Computed values

LiSr2Be2N3 (C2/c); PBE; unit cell volume (Z = 4) 440.3 Å³
Pd2Ge (P63/mmc); PBEsol; unit cell volume (Z = 2) 87.71 Å³; volume per atom 14.62 Å³